Within PBEsol+DMFT at 600 K, paramagnetic, BaCoO2 (P3121) is found to have a largest DMFT instantaneous local moment m_inst along the spin quantisation axis of 2.85 Bohr magnetons, a DMFT long-time local moment along one axis in the paramagnetic state, maximum over sites of 2.8 Bohr magnetons and an E_g (DMFT, paramagnetic) of 2.6 eV.